Formula & Space group & Case & Functional & Remark & Result \\
\hline
triclinic FeB2O4 & P-1 & at 300 K & r²SCAN+U & - & third-order anharmonic force in classically sampled thermal configurations as a percent of the harmonic force 11; percentage of the inverse lifetime of heat-carrying phonons due to four-phonon collisions 7; Wigner coherence term as a percentage of total κ_L 3 \\
α-Na2UO4 & - & - & DFT (r2SCAN) & - & mean Bader charge on sodium atoms 0.89 e; mean Bader charge on uranium atoms 2.94 e; mean Bader charge on oxygen atoms -1.18 e \\
KLaBr4 & P4/mmm & - & WC & - & calculated smallest direct gap 2.573 eV \\
rhombohedral Bi3SbTe6 & R-3m & - & HSE06+SOC & - & σ/τ (undoped, 300 K) 0.30 ×10¹⁸ per Ω m s; σ/τ (undoped, 600 K) 2.5 ×10¹⁸ per Ω m s; σ/τ (undoped, 900 K) 6.0 ×10¹⁸ per Ω m s \\
tetragonal Ca2Au4Al3Sn & P-4m2 & - & DFT (r2SCAN) & - & plasma energy ħω_p 5.13 eV; RMS Fermi velocity 7.52 ×10⁵ m/s; ρλ 14.7 ×10⁻¹⁶ Ω m²; minimum unscreened plasma frequency 3.48 eV; highest plasma frequency ω_p in any direction 5.78 eV; figure of merit ρλ along the optimal transport axis 11.6 ×10⁻¹⁶ Ω m² \\
monoclinic Rb3Ca2NpS6 & C2/m & - & r²SCAN+rVV10 & - & mass density 3.87 g/cc \\
1T-SnS2 & - & N_S & r²SCAN+rVV10 with HSE06 band edges & further charges may be stable & PL band width W(300 K) for hole capture by the -1 state 0.42 eV \\
hexagonal SrPdZn & P-6m2 & - & AM05 & - & DOS near E_F (about ±0.2 eV) 0.427 states/eV per atom; average band velocity magnitude at E_F 6.681 10⁵ m/s \\
rhombohedral Li2V3SbO8 & R-3m & - & r²SCAN+U & - & E_f -2.32 eV/atom \\
Sc6WO12 & R-3 & - & DFT (r2SCAN) & - & a-axis lattice thermal conductivity at 300 K (r2SCAN, phonon BTE) 5.41 W/mK; b-axis κ_l at T = 300 K obtained by solving the BTE with the r²SCAN functional 5.41 W/mK; lattice thermal conductivity along [001] at 300 K obtained by solving the BTE with r2SCAN force constants 7.08 W/mK; phonon mean-free-path at a normalised accumulated thermal conductivity of 0.5 at 300 K (Peierls–Boltzmann equation, r²SCAN) 53.1 nm; κ_L (avg., isotopically pure, 300 K, r2SCAN-BTE) 5.97 W/mK; 4ph scattering rate Γ_4ph normalised by the total rate for heat-carrying modes at 300 K (BTE with r2SCAN force constants) 8.0 % \\
tetragonal Pt7ZnSi2 & I4/mmm & - & DFT (r2SCAN) & - & volume per atom 15.2 Å³/atom \\
orthorhombic Sr4CoNbO8 & Cmmm & - & r²SCAN+U & without LO-TO splitting & top zone-centre optical mode 846 cm⁻¹ \\